Simulation summary

- BaInMg2Ni (#123): r2SCAN meta-GGA occupation n_5p per In atom 3.2, indium 5p band centre (filled states only, Fermi level at zero) -2.01 eV
- AgMgZn4 (#216): r2SCAN meta-GGA occupation n_4d per Ag atom 9.9, silver 4d band centre (filled states only, Fermi level at zero) -5.38 eV, occupation n_3d per Zn atom 10, zinc 3d band centre (filled states only, Fermi level at zero) -8.20 eV
- P6Rb4Se18Th2 (#2): r2SCAN+rVV10 occupation n_4p per Se atom 4.5, mean energy of the filled selenium 4p states measured from the valence band edge -2.12 eV
- C14H18I2N2P2 (P21): r2SCAN+rVV10 occupation n_2p per N atom 3.4, mean energy of the filled nitrogen 2p states measured from the valence band edge -4.85 eV, occupation n_5p per I atom 5.3, mean energy of the filled iodine 5p states measured from the valence band edge -1.07 eV
- C2H4K2N8O2 (#14): r2SCAN+rVV10 occupation n_2p per N atom 3.4, mean energy of the filled nitrogen 2p states measured from the valence band edge -3.58 eV, occupation n_1s per H atom 0.4, mean energy of the filled hydrogen 1s states measured from the valence band edge -6.37 eV
- Ge2LaO8Pa (#119): r2SCAN meta-GGA occupation n_5d per La atom 1.1, mean energy of the filled lanthanum 5d states measured from the valence band edge -2.45 eV, occupation n_4f per La atom 0.2, mean energy of the filled lanthanum 4f states measured from the valence band edge -1.52 eV, occupation n_6d per Pa atom 1.5, mean energy of the filled protactinium 6d states measured from the valence band edge -3.08 eV
- C6H7Br2NO (#14): r2SCAN+rVV10 occupation n_2p per C atom 2.6, mean energy of the filled carbon 2p states measured from the valence band edge -4.55 eV, occupation n_1s per H atom 0.6, mean energy of the filled hydrogen 1s states measured from the valence band edge -5.08 eV, occupation n_2p per O atom 4.7, mean energy of the filled oxygen 2p states measured from the valence band edge -3.64 eV
- Li4MgCo3O8 (C2/m): r2SCAN+U occupation n_3d per Co atom 7.1, mean energy of the filled cobalt 3d states measured from the valence band edge -2.78 eV, occupation n_2p per O atom 5.1, mean energy of the filled oxygen 2p states measured from the valence band edge -3.20 eV
- Au2F8Pd (#12): r2SCAN+rVV10 occupation n_4d per Pd atom 7.7, mean energy of the filled palladium 4d states measured from the valence band edge -3.68 eV, occupation n_5d per Au atom 9.1, mean energy of the filled gold 5d states measured from the valence band edge -2.39 eV, occupation n_2p per F atom 5.5, mean energy of the filled fluorine 2p states measured from the valence band edge -4.08 eV
- YRuRhGe2 (I-4m2): r2SCAN meta-GGA occupation n_4d per Y atom 1.9, yttrium 4d band centre (filled states only, Fermi level at zero) -2.74 eV, occupation n_4d per Ru atom 7.5, ruthenium 4d band centre (filled states only, Fermi level at zero) -2.44 eV, occupation n_4d per Rh atom 8.4, rhodium 4d band centre (filled states only, Fermi level at zero) -3.03 eV
- AuIn4Pt (#123): r2SCAN meta-GGA occupation n_5d per Pt atom 9.0, platinum 5d band centre (filled states only, Fermi level at zero) -3.55 eV, occupation n_5d per Au atom 9.5, gold 5d band centre (filled states only, Fermi level at zero) -5.34 eV, occupation n_5s per In atom 1.1, indium 5s band centre (filled states only, Fermi level at zero) -5.79 eV
- La2PbPd2 (#127): r2SCAN meta-GGA occupation n_6s per Pb atom 1.6, lead 6s band centre (filled states only, Fermi level at zero) -8.76 eV, occupation n_6p per Pb atom 2.7, lead 6p band centre (filled states only, Fermi level at zero) -2.08 eV
- BeC2Th2 (#139): r2SCAN meta-GGA occupation n_6d per Th atom 2.4, occupation n_5f per Th atom 0.5, thorium 5f band centre (filled states only, Fermi level at zero) -1.90 eV, occupation n_2p per C atom 3.1, carbon 2p band centre (filled states only, Fermi level at zero) -2.58 eV
- Rb3LaF7 (Cm): r2SCAN meta-GGA occupation n_2p per F atom 5.6, fluorine 2p band centre (filled states only, Fermi level at zero) -1.25 eV
- Fe4NbTi5 (#123): r2SCAN meta-GGA occupation n_3d per Ti atom 2.9, titanium 3d band centre (filled states only, Fermi level at zero) -2.33 eV, occupation n_4d per Nb atom 4.5, niobium 4d band centre (filled states only, Fermi level at zero) -1.87 eV, occupation n_3d per Fe atom 7.0, iron 3d band centre (filled states only, Fermi level at zero) -2.12 eV
- Bi2BrO4Tm (#123): r2SCAN meta-GGA occupation n_2p per O atom 5.0, mean energy of the filled oxygen 2p states measured from the valence band edge -2.53 eV, occupation n_4p per Br atom 5.5, mean energy of the filled bromine 4p states measured from the valence band edge -1.81 eV
- La2Fe2Ga (Immm): r2SCAN meta-GGA occupation n_5d per La atom 2.4, lanthanum 5d band centre (filled states only, Fermi level at zero) -1.77 eV, occupation n_4f per La atom 0.2, lanthanum 4f band centre (filled states only, Fermi level at zero) -1.21 eV, occupation n_3d per Fe atom 6.6, iron 3d band centre (filled states only, Fermi level at zero) -2.53 eV
- MgNi2O4 (#8): r2SCAN+U occupation n_3d per Ni atom 8.1, mean energy of the filled nickel 3d states measured from the valence band edge -3.78 eV, occupation n_2p per O atom 5.1, mean energy of the filled oxygen 2p states measured from the valence band edge -3.69 eV
- Cl6CsKV (#8): r2SCAN+U+rVV10 occupation n_5p per Cs atom 6.0, mean energy of the filled cesium 5p states measured from the valence band edge -6.30 eV, occupation n_3p per K atom 6.0, mean energy of the filled potassium 3p states measured from the valence band edge -12.21 eV, occupation n_3d per V atom 3.3, mean energy of the filled vanadium 3d states measured from the valence band edge -2.79 eV
- BaBi2Rh (#63): r2SCAN+rVV10 occupation n_5p per Ba atom 6.0, barium 5p band centre (filled states only, Fermi level at zero) -13.88 eV, occupation n_4d per Rh atom 8.6, rhodium 4d band centre (filled states only, Fermi level at zero) -2.18 eV, occupation n_6s per Bi atom 1.8, bismuth 6s band centre (filled states only, Fermi level at zero) -11.04 eV
- HfPdSi (#11): r2SCAN meta-GGA occupation n_5d per Hf atom 3.1, hafnium 5d band centre (filled states only, Fermi level at zero) -2.93 eV, occupation n_4d per Pd atom 9.2, palladium 4d band centre (filled states only, Fermi level at zero) -4.37 eV, occupation n_3p per Si atom 3.1, silicon 3p band centre (filled states only, Fermi level at zero) -3.80 eV
- AgLaRhSn2 (#129): r2SCAN meta-GGA occupation n_4d per Ag atom 9.8, silver 4d band centre (filled states only, Fermi level at zero) -4.96 eV, occupation n_5s per Sn atom 1.4, tin 5s band centre (filled states only, Fermi level at zero) -7.65 eV, occupation n_5p per Sn atom 2.8, tin 5p band centre (filled states only, Fermi level at zero) -2.65 eV
- AgCl6KTh (#163): r2SCAN+rVV10 occupation n_3p per K atom 6.0, mean energy of the filled potassium 3p states measured from the valence band edge -11.98 eV, occupation n_4d per Ag atom 9.9, mean energy of the filled silver 4d states measured from the valence band edge -1.38 eV, occupation n_6d per Th atom 2.0, occupation n_5f per Th atom 0.6
- CdCs4O12U3 (#229): r2SCAN meta-GGA occupation n_5p per Cs atom 5.9, mean energy of the filled cesium 5p states measured from the valence band edge -6.07 eV, occupation n_4d per Cd atom 10, mean energy of the filled cadmium 4d states measured from the valence band edge -7.20 eV, occupation n_6d per U atom 1.7, mean energy of the filled uranium 6d states measured from the valence band edge -3.04 eV
- Cl2Cu2O6Se2Sr (#4): r2SCAN+U occupation n_2p per O atom 5.0, mean energy of the filled oxygen 2p states measured from the valence band edge -2.91 eV
- Ni11Ge2Te4 (P4mm): r2SCAN+rVV10 occupation n_3d per Ni atom 8.9, nickel 3d band centre (filled states only, Fermi level at zero) -2.13 eV, occupation n_4s per Ge atom 1.5, germanium 4s band centre (filled states only, Fermi level at zero) -10.20 eV, occupation n_4p per Ge atom 3.2, germanium 4p band centre (filled states only, Fermi level at zero) -5.00 eV
- AgCu2Pd (#225): r2SCAN meta-GGA occupation n_4d per Pd atom 9.5, palladium 4d band centre (filled states only, Fermi level at zero) -2.84 eV, occupation n_3d per Cu atom 9.8, copper 3d band centre (filled states only, Fermi level at zero) -2.39 eV, occupation n_4d per Ag atom 9.8, silver 4d band centre (filled states only, Fermi level at zero) -5.15 eV
- CoIn2La6 (#12): r2SCAN meta-GGA occupation n_5s per In atom 1.2, indium 5s band centre (filled states only, Fermi level at zero) -4.94 eV, occupation n_5p per In atom 2.3, indium 5p band centre (filled states only, Fermi level at zero) -0.96 eV
- Mg3Sc (#194): r2SCAN meta-GGA occupation n_3d per Sc atom 2.3, scandium 3d band centre (filled states only, Fermi level at zero) -0.91 eV
- CoGeS (#4): r2SCAN meta-GGA occupation n_3d per Co atom 7.9, mean energy of the filled cobalt 3d states measured from the valence band edge -1.90 eV, occupation n_4s per Ge atom 1.5, mean energy of the filled germanium 4s states measured from the valence band edge -8.09 eV, occupation n_4p per Ge atom 2.5, mean energy of the filled germanium 4p states measured from the valence band edge -3.50 eV
- YNbAsO (P4/nmm): r2SCAN meta-GGA occupation n_4p per As atom 3.7, arsenic 4p band centre (filled states only, Fermi level at zero) -2.88 eV, occupation n_2p per O atom 4.9, oxygen 2p band centre (filled states only, Fermi level at zero) -3.98 eV
- Br5CuKPb (#15): r2SCAN+U+rVV10 occupation n_3p per K atom 6.0, mean energy of the filled potassium 3p states measured from the valence band edge -12.60 eV, occupation n_6s per Pb atom 1.9, mean energy of the filled lead 6s states measured from the valence band edge -6.58 eV, occupation n_6p per Pb atom 1.4, occupation n_3d per Cu atom 9.5